crystal, space group, system, method, remark, result
orthorhombic YMnS3, Pnma, at 600 K, DFT-r2SCAN, -, grain-interior phonon thermal conductivity parallel to a at 100 nm grain size 0.88 W/m·K; lattice thermal conductivity along the b axis within a single 100 nm grain 1.1 W/m·K; phonon thermal conductivity in the c direction inside one 100 nm grain 0.88 W/m·K
MgZnO2, Pna21, at 300 K, DFT-r2SCAN, -, grain-interior phonon thermal conductivity parallel to a at 100 nm grain size 10 W/m·K; lattice thermal conductivity along the b axis within a single 100 nm grain 10 W/m·K; phonon thermal conductivity in the c direction inside one 100 nm grain 14 W/m·K
Ba2SrRuO6, I4/m, at 300 K, DFT-r2SCAN, -, grain-interior phonon thermal conductivity parallel to a at 100 nm grain size 0.97 W/m·K; lattice thermal conductivity along the b axis within a single 100 nm grain 0.97 W/m·K; phonon thermal conductivity in the c direction inside one 100 nm grain 1.0 W/m·K
orthorhombic Mg14NiCoO16, Pmmm, at 300 K, r2SCAN+U, -, grain-interior phonon thermal conductivity parallel to a at 100 nm grain size 16 W/m·K; lattice thermal conductivity along the b axis within a single 100 nm grain 15 W/m·K; phonon thermal conductivity in the c direction inside one 100 nm grain 13 W/m·K
tetragonal AgInGeS4, I-4, at 600 K, r2SCAN+rVV10, -, grain-interior phonon thermal conductivity parallel to a at 100 nm grain size 0.67 W/m·K; lattice thermal conductivity along the b axis within a single 100 nm grain 0.67 W/m·K; phonon thermal conductivity in the c direction inside one 100 nm grain 0.76 W/m·K
orthorhombic MnFe3O5, Cmcm, at 600 K, r2SCAN+U, -, grain-interior phonon thermal conductivity parallel to a at 100 nm grain size 3.4 W/m·K; lattice thermal conductivity along the b axis within a single 100 nm grain 2.2 W/m·K; phonon thermal conductivity in the c direction inside one 100 nm grain 2.1 W/m·K
hexagonal C3S, P63mc, at 300 K, DFT-r2SCAN, -, grain-interior phonon thermal conductivity parallel to a at 100 nm grain size 2.8 W/m·K; lattice thermal conductivity along the b axis within a single 100 nm grain 2.8 W/m·K; phonon thermal conductivity in the c direction inside one 100 nm grain 3.0 W/m·K
BaMg2V2O8, I41/acd, at 300 K, DFT-r2SCAN, -, grain-interior phonon thermal conductivity parallel to a at 100 nm grain size 1.9 W/m·K; lattice thermal conductivity along the b axis within a single 100 nm grain 1.9 W/m·K; phonon thermal conductivity in the c direction inside one 100 nm grain 3.3 W/m·K
AuAsSe, Cm, at 300 K, r2SCAN+rVV10, "metallic, and in good metals electrons carry most of the heat; the lattice part leaves out scattering by electrons, so may be too high", grain-interior phonon thermal conductivity parallel to a at 100 nm grain size 1.1 W/m·K; lattice thermal conductivity along the b axis within a single 100 nm grain 13 W/m·K; phonon thermal conductivity in the c direction inside one 100 nm grain 5.0 W/m·K
tetragonal CeZnSbO, P4/nmm, at 300 K, DFT-r2SCAN, -, grain-interior phonon thermal conductivity parallel to a at 100 nm grain size 2.5 W/m·K; lattice thermal conductivity along the b axis within a single 100 nm grain 2.5 W/m·K; phonon thermal conductivity in the c direction inside one 100 nm grain 0.70 W/m·K
Fe(IO3)3, P63, at 600 K, DFT-r2SCAN, -, grain-interior phonon thermal conductivity parallel to a at 100 nm grain size 0.95 W/m·K; lattice thermal conductivity along the b axis within a single 100 nm grain 0.95 W/m·K; phonon thermal conductivity in the c direction inside one 100 nm grain 0.77 W/m·K
monoclinic Bi2CoSnO6, P21/c, at 300 K, r2SCAN+U, -, grain-interior phonon thermal conductivity parallel to a at 100 nm grain size 1.2 W/m·K; lattice thermal conductivity along the b axis within a single 100 nm grain 1.2 W/m·K; phonon thermal conductivity in the c direction inside one 100 nm grain 1.4 W/m·K
monoclinic BaAsS3, P21/c, at 600 K, r2SCAN+rVV10, -, grain-interior phonon thermal conductivity parallel to a at 100 nm grain size 0.51 W/m·K; lattice thermal conductivity along the b axis within a single 100 nm grain 0.52 W/m·K; phonon thermal conductivity in the c direction inside one 100 nm grain 0.72 W/m·K
YbBi2O4I, P4/mmm, at 600 K, DFT-r2SCAN, -, grain-interior phonon thermal conductivity parallel to a at 100 nm grain size 3.3 W/m·K; lattice thermal conductivity along the b axis within a single 100 nm grain 3.3 W/m·K; phonon thermal conductivity in the c direction inside one 100 nm grain 0.62 W/m·K
monoclinic Rb2CuV2O4(PO4)2, P21/c, at 300 K, DFT-r2SCAN, -, lattice thermal conductivity along the b axis within a single 100 nm grain 0.94 W/m·K; phonon thermal conductivity in the c direction inside one 100 nm grain 0.91 W/m·K
orthorhombic YWN3, Ama2, at 300 K, DFT-r2SCAN, -, grain-interior phonon thermal conductivity parallel to a at 100 nm grain size 6.8 W/m·K; lattice thermal conductivity along the b axis within a single 100 nm grain 2.5 W/m·K; phonon thermal conductivity in the c direction inside one 100 nm grain 2.3 W/m·K